| formula | symmetry | method | resistivity times mean free path along worst axis [×10⁻¹⁶ Ω m²] |
|---|---|---|---|
| ThRhH6 | R-3m, no. 166 | DFT (r2SCAN) | 19.2 |
| Y2Ni7P4 | Pmn2_1, no. 31 | DFT (r2SCAN) | 30.9 |
| TaNb3Mo | P-1, no. 2 | DFT (r2SCAN) | 8.47 |
| TaMo3BeB3 | Amm2, no. 38 | DFT (r2SCAN) | 12.7 |